Computed values

According to r2SCAN, MgAu₁₂Zn₆ (space group No. 148) has a mean Bader basin volume (Mg) of 5.7 Å³, a mean Bader basin volume (Au) of 19.7 Å³ and a mean Bader basin volume (Zn) of 11.7 Å³.